DFT results

compound; space group; system; method; remark; result; experiment
tetragonal Ta4NiP; I422; -; DFT (r2SCAN); -; density of states at the Fermi energy 0.50 per eV per atom; -
Er6Cu2Al; Immm; (121) surface; DFT (r2SCAN); -; E_surf 1.28 J/m^2; -
hexagonal HfTiB4; P6/mmm; -; DFT (r2SCAN); -; density of states at the Fermi energy 0.11 per eV per atom; -
orthorhombic Au3Zn2; Immm; keeping the Au3Cu2 lattice; DFT (r2SCAN); -; density of states N(E) averaged over approximately EF ± 0.2 eV 0.240 states/eV per atom; -
orthorhombic Au2O(SeO3)2; Pba2; -; r²SCAN+rVV10 shifted to the HSE06 gap; -; "refractive index at 589 nm for light polarized along a 2.37; b-axis refractive index at 589 nm 2.39; c-axis refractive index at 589 nm 2.11"; -
monoclinic TaIr5; C2/m; -; hybrid DFT (HSE06); -; theoretical energy gap 0.00 eV; -
La3Ga3Al2SnO14; P321; holes; HSE06 + spin-orbit coupling; -; "900 K Seebeck coefficient when doped to 1e+18 carriers per cubic centimeter 835 uV/K; 900 K Seebeck coefficient when doped to 1e+19 carriers per cubic centimeter 636 uV/K; 900 K Seebeck coefficient when doped to 1e+20 carriers per cubic centimeter 438 uV/K; 900 K Seebeck coefficient when doped to 1e+21 carriers per cubic centimeter 241 uV/K"; -
monoclinic GdMoO5; P2_1/c; -; DFT (r2SCAN); -; "TN 1.0 K; T_ord (mean field) 3.6 K; Weiss constant θ -3.6 K; magnon band width 0.26 meV; highest magnon speed 0.11 km s⁻¹"; -
K2Co(SeO4)2·2H2O; P-1; -; hybrid DFT (HSE06); -; magnitude of the largest Co magnetic moment within atomic spheres 2.65 μB; -
AuSiP; R3m; (11-20) surface, ending in AuSiP over AuSiP, from the bulk band edges; DFT (r2SCAN); -; surface electron affinity 4.81 eV; -
Y3In4; R-3; -; DFT (r2SCAN); -; "D_calc 6.58 g/cm^3; ΔE vs. competing phases 37 meV per atom; E_coh 3.72 eV/atom; DOS(EF) 0.67 per eV per atom"; -
monoclinic Sr3MgCo2O6; C2; -; rigid-ion Morse (force field); not the ground state; "speed of sound (shear waves, polycrystal) 2.250 km s⁻¹; elastic Debye temperature θD 301.7 K"; -
tetragonal MnNiZn2; I4/mmm; -; DFT (r2SCAN); -; density of states at the Fermi energy 0.45 per eV per atom; -
tetragonal Pt2CuAl; P4/mmm; Cd substituting for Al (Cd_Al), 1/8 substitution; DFT (r2SCAN); -; substitution energy 1.84 eV; -
orthorhombic FeHf2F11; Ibam; -; r²SCAN+U; -; "dNN(Fe–F) 1.90 Å; dNN(Hf–F) 1.96 Å"; -
monoclinic TlNbO2F2; Pc; -; r²SCAN+rVV10; -; ΔEf -2.74 eV/atom; -
triclinic PuH2Cl8; P-1; -; r²SCAN+rVV10; -; μ0M 0.086 T; -
Ca2Ga3Si; Pmm2; -; DFT (r2SCAN); -; "ε2^inter(3 eV) 12; ε2^inter(5 eV) 7.4"; -
AgCoF3; P-1; -; r²SCAN+U; -; "energy above the convex hull 40 meV per atom; D_calc 5.35 g/cm^3"; -
monoclinic Ba6RhTe2I3; C2/m; -; r²SCAN+rVV10; -; Rh local moment -0.08 μB; -
tetragonal HfIr5Al4; P4/mmm; -; hybrid DFT (HSE06); -; theoretical energy gap 0.00 eV; -
CuCrTiS4; Ima2; -; hybrid DFT (HSE06); -; theoretical energy gap 0.29 eV; -
Nb2SiO; P4/mmm; -; DFT (r2SCAN); -; ΔEf -1.19 eV/atom; -
cubic Ba2PrSbO6; Fm-3m; 121Sb Mössbauer spectrum; DFT (r2SCAN); -; "Sb Mössbauer shift δ (w.r.t. InSb) 8.30 mm/s; antimony nuclear quadrupole coupling e²Qq 0.00 mm/s"; -
monoclinic C4H7CuNO5; P2_1/c; -; r²SCAN+rVV10; -; bulk modulus 24 GPa; -
monoclinic CrSb(PO4)2 (001); P2_1/m; O-terminated, with P beneath; r²SCAN+U; -; surface relaxation Δz of the outer O atoms (relative to the slab center, outward positive) 0.01 Å; -
Pd5AuZn4; P4/mmm; -; DFT (r2SCAN); -; density of states at the Fermi energy 0.23 per eV per atom; -
tetragonal EuAu2Si2; I4/mmm; -; DFT (r2SCAN); -; size of the spin moment per europium atom with spin-orbit interaction included 6.72 μB; -
CsAgPuSeS2; P21/m; -; r²SCAN+rVV10; -; "mean Bader atomic volume of cesium 37.6 Å^3; mean Bader atomic volume of silver 19.7 Å^3; mean Bader atomic volume of plutonium 19.1 Å^3; mean Bader atomic volume of selenium 34.0 Å^3; mean Bader atomic volume of sulfur 30.8 Å^3"; -
Si/Ge0.9375Sn0.0625 on Si0.75Ge0.25(001); -; -; HSE06 + spin-orbit coupling; -; "ΔEc (Ge0.9375Sn0.0625 relative to Si) 0.508 eV; ΔEv (Si relative to Ge0.9375Sn0.0625) -1.07 eV; theoretical band gap Eg of Si 0.961 eV; theoretical band gap Eg of Ge0.9375Sn0.0625 0.401 eV"; -
ramsdellite TiO2; -; -; G0W0+BSE; -; "electron–hole binding energy of the lowest direct excitonic state 0.541 eV; lowest optically allowed excitonic transition energy 3.694 eV; index of refraction at 589 nm (excitons included) 2.492"; "TiO2 (anatase, I41/amd): refractive index = 2.52 (mean index); TiO2 (rutile, P42/mnm): exciton binding energy = 4 meV (1.6 K, approximate, 1s exciton peak below main edge, wavelength-modulated optical absorption)"
tetragonal GaAlSb2 (112); P-4m2; GaAlSb2-terminated, with GaAlSb2 beneath; r²SCAN+rVV10; -; E_surf 0.73 J/m^2; -